Q: What does r2SCAN+U give for Ga2V3O8 (C2/c)?
A: The 2p-projected electron count per O site in the occupied bands is 5.0 and the VBM-referenced center of mass of the occupied O 2p partial DOS is -4.50 eV.

Task: estimate the r2SCAN result for MgHf3In4 (No. 53).
Answer: 5d-projected electron count per Hf site in the occupied bands 3.2, hafnium 5d band centre (filled states only, Fermi level at zero) -1.78 eV, 5s-projected electron count per In site in the occupied bands 1.1, indium 5s band centre (filled states only, Fermi level at zero) -6.14 eV, 5p-projected electron count per In site in the occupied bands 2.4 and indium 5p band centre (filled states only, Fermi level at zero) -3.14 eV

Q: What does r2SCAN give for Sr2BeGe2O7 (No. 113)?
A: The 4s-projected electron count per Ge site in the occupied bands is 0.6, the VBM-referenced center of mass of the occupied Ge 4s partial DOS is -6.54 eV, the 4p-projected electron count per Ge site in the occupied bands is 1.0, the VBM-referenced center of mass of the occupied Ge 4p partial DOS is -3.54 eV, the 2p-projected electron count per O site in the occupied bands is 5.1 and the VBM-referenced center of mass of the occupied O 2p partial DOS is -1.86 eV.

Q: What does r2SCAN+rVV10 give for C14H13NO2 (No. 2)?
A: The 2p-projected electron count per N site in the occupied bands is 3.6 and the VBM-referenced center of mass of the occupied N 2p partial DOS is -5.90 eV.

Task: estimate the r2SCAN result for ScZr3N (Pm-3m).
Answer: 3d-projected electron count per Sc site in the occupied bands 1.7, scandium 3d band centre (filled states only, Fermi level at zero) -0.99 eV, 4d-projected electron count per Zr site in the occupied bands 3.0, zirconium 4d band centre (filled states only, Fermi level at zero) -1.65 eV, 2p-projected electron count per N site in the occupied bands 4.1 and nitrogen 2p band centre (filled states only, Fermi level at zero) -4.54 eV

Task: estimate the r2SCAN result for Zr6Co2Ir (No. 71).
Answer: 4d-projected electron count per Zr site in the occupied bands 3.1, zirconium 4d band centre (filled states only, Fermi level at zero) -2.01 eV, 3d-projected electron count per Co site in the occupied bands 7.9, cobalt 3d band centre (filled states only, Fermi level at zero) -2.05 eV, 5d-projected electron count per Ir site in the occupied bands 7.9 and iridium 5d band centre (filled states only, Fermi level at zero) -3.19 eV

Task: estimate the r2SCAN result for BiP2O7 (P21/c).
Answer: 6s-projected electron count per Bi site in the occupied bands 1.6, bismuth 6s band centre (filled states only, Fermi level at zero) -8.50 eV, 6p-projected electron count per Bi site in the occupied bands 1.1, bismuth 6p band centre (filled states only, Fermi level at zero) -5.82 eV, 3p-projected electron count per P site in the occupied bands 1.1 and phosphorus 3p band centre (filled states only, Fermi level at zero) -5.90 eV

Task: estimate the r2SCAN result for V2Ni9Ge (No. 123).
Answer: 3d-projected electron count per V site in the occupied bands 3.9, vanadium 3d band centre (filled states only, Fermi level at zero) -2.93 eV, 3d-projected electron count per Ni site in the occupied bands 8.8, nickel 3d band centre (filled states only, Fermi level at zero) -2.45 eV, 4s-projected electron count per Ge site in the occupied bands 1.5 and germanium 4s band centre (filled states only, Fermi level at zero) -10.09 eV

Task: estimate the r2SCAN+rVV10 result for C30H20Co2N6O8 (No. 2).
Answer: 3d-projected electron count per Co site in the occupied bands 7.2, VBM-referenced center of mass of the occupied Co 3d partial DOS -1.93 eV, 2p-projected electron count per C site in the occupied bands 2.5, VBM-referenced center of mass of the occupied C 2p partial DOS -6.18 eV, 2p-projected electron count per O site in the occupied bands 4.7 and VBM-referenced center of mass of the occupied O 2p partial DOS -4.73 eV

Task: estimate the r2SCAN+U result for NaCoScCl6 (P-31c).
Answer: 3d-projected electron count per Co site in the occupied bands 7.2, VBM-referenced center of mass of the occupied Co 3d partial DOS -2.69 eV, 3d-projected electron count per Sc site in the occupied bands 1.5, 3p-projected electron count per Cl site in the occupied bands 5.6 and VBM-referenced center of mass of the occupied Cl 3p partial DOS -1.65 eV

Q: What does r2SCAN+rVV10 give for C7H5N3OS (No. 14)?
A: The 2p-projected electron count per C site in the occupied bands is 2.5, the VBM-referenced center of mass of the occupied C 2p partial DOS is -5.60 eV, the 1s-projected electron count per H site in the occupied bands is 0.6, the VBM-referenced center of mass of the occupied H 1s partial DOS is -6.63 eV, the 2p-projected electron count per O site in the occupied bands is 4.1 and the VBM-referenced center of mass of the occupied O 2p partial DOS is -6.22 eV.

Task: estimate the r2SCAN result for Ca6Sb2ON (Fm-3m).
Answer: 2p-projected electron count per N site in the occupied bands 4.9 and nitrogen 2p band centre (filled states only, Fermi level at zero) -3.54 eV